Calculated properties

tetragonal magnesium rhodium silver boride Mg2Rh5AgB2 (P4/mbm) was studied in DFT-r2SCAN, where its absorption cross section per particle volume (C_abs/V) for a small sphere immersed in water, 400 to 700 nm equals 18 μm²/μm³ and its absorption cross section per particle volume (C_abs/V) for a small sphere immersed in water, 700 to 1350 nm equals 4.9 μm²/μm³.
Within DFT-r2SCAN, orthorhombic NbNiCu intermetallic (Imm2) is found to have an absorption cross section per particle volume (C_abs/V) for a small sphere immersed in water, 400 to 700 nm of 11 μm²/μm³ and an absorption cross section per particle volume (C_abs/V) for a small sphere immersed in water, 700 to 1350 nm of 4.2 μm²/μm³.
Er6Ni2Sn (Immm) was studied in DFT-r2SCAN, where its absorption cross section per particle volume (C_abs/V) for a small sphere immersed in water, 400 to 700 nm equals 17 μm²/μm³ and its absorption cross section per particle volume (C_abs/V) for a small sphere immersed in water, 700 to 1350 nm equals 5.7 μm²/μm³.
Within DFT-r2SCAN, Y3MgO (Pm-3m) is found to have an absorption cross section per particle volume (C_abs/V) for a small sphere immersed in water, 400 to 700 nm of 19 μm²/μm³ and an absorption cross section per particle volume (C_abs/V) for a small sphere immersed in water, 700 to 1350 nm of 6.9 μm²/μm³.
Within DFT-r2SCAN, hexagonal AgAl intermetallic (P-6m2) is found to have an absorption cross section per particle volume (C_abs/V) for a small sphere immersed in water, 400 to 700 nm of 8.1 μm²/μm³ and an absorption cross section per particle volume (C_abs/V) for a small sphere immersed in water, 700 to 1350 nm of 3.2 μm²/μm³.
Within DFT-r2SCAN, NbCo4Ag (F-43m) is found to have an absorption cross section per particle volume (C_abs/V) for a small sphere immersed in water, 400 to 700 nm of 11 μm²/μm³ and an absorption cross section per particle volume (C_abs/V) for a small sphere immersed in water, 700 to 1350 nm of 3.8 μm²/μm³.
Within DFT-r2SCAN, tetragonal Mg6CuAg intermetallic (I4/mmm) is found to have an absorption cross section per particle volume (C_abs/V) for a small sphere immersed in water, 400 to 700 nm of 6.7 μm²/μm³ and an absorption cross section per particle volume (C_abs/V) for a small sphere immersed in water, 700 to 1350 nm of 2.1 μm²/μm³.
Within DFT-r2SCAN, CaLaAuSi3 (Fmmm) is found to have an absorption cross section per particle volume (C_abs/V) for a small sphere immersed in water, 400 to 700 nm of 12 μm²/μm³ and an absorption cross section per particle volume (C_abs/V) for a small sphere immersed in water, 700 to 1350 nm of 6.6 μm²/μm³.
cubic HfNiRhIn intermetallic (F-43m) was studied in DFT-r2SCAN, where its absorption cross section per particle volume (C_abs/V) for a small sphere immersed in water, 400 to 700 nm equals 14 μm²/μm³ and its absorption cross section per particle volume (C_abs/V) for a small sphere immersed in water, 700 to 1350 nm equals 8.0 μm²/μm³.
tetragonal CrCo4Ni intermetallic (P4/mmm) was studied in DFT-r2SCAN, where its absorption cross section per particle volume (C_abs/V) for a small sphere immersed in water, 400 to 700 nm equals 11 μm²/μm³ and its absorption cross section per particle volume (C_abs/V) for a small sphere immersed in water, 700 to 1350 nm equals 3.2 μm²/μm³.
Within DFT-r2SCAN, hexagonal strontium zinc aluminum germanide Sr3ZnAl3Ge2 (P-62m) is found to have an absorption cross section per particle volume (C_abs/V) for a small sphere immersed in water, 400 to 700 nm of 15 μm²/μm³ and an absorption cross section per particle volume (C_abs/V) for a small sphere immersed in water, 700 to 1350 nm of 3.8 μm²/μm³.
Ba2PdNbO6 (Fm-3m) was studied in DFT-r2SCAN, where its absorption cross section per particle volume (C_abs/V) for a small sphere immersed in water, 400 to 700 nm equals 5.2 μm²/μm³ and its absorption cross section per particle volume (C_abs/V) for a small sphere immersed in water, 700 to 1350 nm equals 19 μm²/μm³.
Within DFT-r2SCAN, monoclinic La3CoZn intermetallic (C2/m) is found to have an absorption cross section per particle volume (C_abs/V) for a small sphere immersed in water, 400 to 700 nm of 16 μm²/μm³ and an absorption cross section per particle volume (C_abs/V) for a small sphere immersed in water, 700 to 1350 nm of 4.4 μm²/μm³.
orthorhombic titanium zinc boride Ti3ZnB4 (Pmmm) was studied in DFT-r2SCAN, where its absorption cross section per particle volume (C_abs/V) for a small sphere immersed in water, 400 to 700 nm equals 13 μm²/μm³ and its absorption cross section per particle volume (C_abs/V) for a small sphere immersed in water, 700 to 1350 nm equals 4.5 μm²/μm³.
Ti2Co4Al3 (P-3m1) was studied in DFT-r2SCAN, where its absorption cross section per particle volume (C_abs/V) for a small sphere immersed in water, 400 to 700 nm equals 8.2 μm²/μm³ and its absorption cross section per particle volume (C_abs/V) for a small sphere immersed in water, 700 to 1350 nm equals 4.4 μm²/μm³.
rhombohedral palladium platinum silicide Pd6PtSi (R-3) was studied in DFT-r2SCAN, where its absorption cross section per particle volume (C_abs/V) for a small sphere immersed in water, 400 to 700 nm equals 20 μm²/μm³ and its absorption cross section per particle volume (C_abs/V) for a small sphere immersed in water, 700 to 1350 nm equals 4.4 μm²/μm³.
tetragonal Ba2CuZn3Sn4 intermetallic (P-4m2) was studied in DFT-r2SCAN, where its absorption cross section per particle volume (C_abs/V) for a small sphere immersed in water, 400 to 700 nm equals 14 μm²/μm³ and its absorption cross section per particle volume (C_abs/V) for a small sphere immersed in water, 700 to 1350 nm equals 7.3 μm²/μm³.
Within DFT-r2SCAN, monoclinic NiCu4Au intermetallic (C2/m) is found to have an absorption cross section per particle volume (C_abs/V) for a small sphere immersed in water, 400 to 700 nm of 20 μm²/μm³ and an absorption cross section per particle volume (C_abs/V) for a small sphere immersed in water, 700 to 1350 nm of 4.1 μm²/μm³.
CaLaNi6Pt2B2 (P6/mmm) was studied in DFT-r2SCAN, where its absorption cross section per particle volume (C_abs/V) for a small sphere immersed in water, 400 to 700 nm equals 14 μm²/μm³ and its absorption cross section per particle volume (C_abs/V) for a small sphere immersed in water, 700 to 1350 nm equals 6.1 μm²/μm³.
Within DFT-r2SCAN, hexagonal yttrium aluminum nitride Y4AlN3 (P6_3/mmc) is found to have an absorption cross section per particle volume (C_abs/V) for a small sphere immersed in water, 400 to 700 nm of 23 μm²/μm³ and an absorption cross section per particle volume (C_abs/V) for a small sphere immersed in water, 700 to 1350 nm of 12 μm²/μm³.
tetragonal Mo2CuGa5 intermetallic (P-4m2) was studied in DFT-r2SCAN, where its absorption cross section per particle volume (C_abs/V) for a small sphere immersed in water, 400 to 700 nm equals 6.5 μm²/μm³ and its absorption cross section per particle volume (C_abs/V) for a small sphere immersed in water, 700 to 1350 nm equals 2.0 μm²/μm³.
Within DFT-r2SCAN, hexagonal Pt2InAl intermetallic (P6_3/mmc) is found to have an absorption cross section per particle volume (C_abs/V) for a small sphere immersed in water, 400 to 700 nm of 16 μm²/μm³ and an absorption cross section per particle volume (C_abs/V) for a small sphere immersed in water, 700 to 1350 nm of 6.2 μm²/μm³.
Within DFT-r2SCAN, tetragonal BaPdCuSn2 intermetallic (I-4m2) is found to have an absorption cross section per particle volume (C_abs/V) for a small sphere immersed in water, 400 to 700 nm of 24 μm²/μm³ and an absorption cross section per particle volume (C_abs/V) for a small sphere immersed in water, 700 to 1350 nm of 8.5 μm²/μm³.
Within DFT-r2SCAN, MoZn3 (Pm-3m) is found to have an absorption cross section per particle volume (C_abs/V) for a small sphere immersed in water, 400 to 700 nm of 8.6 μm²/μm³ and an absorption cross section per particle volume (C_abs/V) for a small sphere immersed in water, 700 to 1350 nm of 6.9 μm²/μm³.
Within DFT-r2SCAN, LaPd3Ga4 (P4/mmm) is found to have an absorption cross section per particle volume (C_abs/V) for a small sphere immersed in water, 400 to 700 nm of 24 μm²/μm³ and an absorption cross section per particle volume (C_abs/V) for a small sphere immersed in water, 700 to 1350 nm of 3.9 μm²/μm³.
Sr2YPd9 (R-3m) was studied in DFT-r2SCAN, where its absorption cross section per particle volume (C_abs/V) for a small sphere immersed in water, 400 to 700 nm equals 18 μm²/μm³ and its absorption cross section per particle volume (C_abs/V) for a small sphere immersed in water, 700 to 1350 nm equals 4.8 μm²/μm³.
Within DFT-r2SCAN, orthorhombic yttrium hafnium copper silicide YHf2Cu4Si4 (Immm) is found to have an absorption cross section per particle volume (C_abs/V) for a small sphere immersed in water, 400 to 700 nm of 11 μm²/μm³ and an absorption cross section per particle volume (C_abs/V) for a small sphere immersed in water, 700 to 1350 nm of 4.7 μm²/μm³.
monoclinic Ca3Au4Zn2 intermetallic (C2/m) was studied in DFT-r2SCAN, where its absorption cross section per particle volume (C_abs/V) for a small sphere immersed in water, 400 to 700 nm equals 25 μm²/μm³ and its absorption cross section per particle volume (C_abs/V) for a small sphere immersed in water, 700 to 1350 nm equals 6.8 μm²/μm³.
Within DFT-r2SCAN, Y5GeSe4 (Immm) is found to have an absorption cross section per particle volume (C_abs/V) for a small sphere immersed in water, 400 to 700 nm of 20 μm²/μm³ and an absorption cross section per particle volume (C_abs/V) for a small sphere immersed in water, 700 to 1350 nm of 21 μm²/μm³.
monoclinic strontium calcium ruthenium silicide SrCaRu2Si4 (Pm) was studied in DFT-r2SCAN, where its absorption cross section per particle volume (C_abs/V) for a small sphere immersed in water, 400 to 700 nm equals 15 μm²/μm³ and its absorption cross section per particle volume (C_abs/V) for a small sphere immersed in water, 700 to 1350 nm equals 8.9 μm²/μm³.
Within DFT-r2SCAN, Ba2Ni5Ge4 (C2/m) is found to have an absorption cross section per particle volume (C_abs/V) for a small sphere immersed in water, 400 to 700 nm of 23 μm²/μm³ and an absorption cross section per particle volume (C_abs/V) for a small sphere immersed in water, 700 to 1350 nm of 7.1 μm²/μm³.
cubic zirconium osmium carbide Zr4Os2C (Fd-3m) was studied in DFT-r2SCAN, where its absorption cross section per particle volume (C_abs/V) for a small sphere immersed in water, 400 to 700 nm equals 12 μm²/μm³ and its absorption cross section per particle volume (C_abs/V) for a small sphere immersed in water, 700 to 1350 nm equals 3.5 μm²/μm³.